TlYbS2 [R-3m]; r²SCAN; largest atomic moment 0.71 μB; magnetisation 0.00 T; lead of parallel spins over the best other order -12 meV per magnetic atom
Zr2Nb3 [I4/mmm, No. 139], wavelength: 633, thickness: 10; PBE; least plasma energy over polarisations 5.18 eV; reflectance at 633 nm 54 %; plasmonic quality −ε1/ε2 at 633 nm 0.31; lightness L* 77; redness a* 2; yellowness b* -1
UMnSbN [P4/nmm, No. 129]; r²SCAN+rVV10; energy of formation -0.98 eV/atom
barium–oxygen complex in Al9Ga27N36; HSE06 multiphonon capture (equal parabolas, linear coupling) plus radiative capture; log10 of the hole capture coefficient -8.93 cm³/s
Cs2NiVI6 [Fm-3m, No. 225]; HSE06; calculated band gap 1.61 eV
GaAl2N3 [I4/mmm, No. 139], under uniaxial strain of +3% in the [100] direction, other dimensions fixed; PBEsol (remark: doubtful); hole mass (harmonic mean over directions) 0.553 m_e
RbZn4As3 [R-3m, No. 166]; r²SCAN+rVV10; density 5.36 g/cm³; energy above competing phases 23 meV/atom; cohesive energy 2.45 eV/atom
Ge2ZrSnO6 [P4/mmm, No. 123]; SevenNet-l3i5 (machine-learned potential); lowest optical phonon at the zone centre (negative if imaginary) -294.4 cm⁻¹
U3Co3Sb4 [I-43d, No. 220]; r²SCAN; density 11.09 g/cm³; energy above competing phases -6 meV/atom; cohesive energy 4.55 eV/atom; states at Fermi level 0.37 per eV per atom
Hf2SnGeTe2 [P-4m2, No. 115]; r²SCAN+rVV10; density 9.91 g/cm³; cohesive energy 5.02 eV/atom; states at Fermi level 0.128 per eV per atom
Hf2Ge [I4/mcm, No. 140]; LDA; density of states within about 0.2 eV of the Fermi level 0.397 states/eV per atom
LaPtSi3 [I4mm, No. 107]; PBEsol; calculated band gap 0.00 eV